First-principles data

When B-type AlP3O9 in P21/c, #14 (at 600 K) is calculated with r2SCAN meta-GGA, the 50% quantile of the κ_L-weighted phonon frequency distribution is 77 cm^-1 and the 90% quantile of the κ_L-weighted phonon frequency distribution is 395 cm^-1.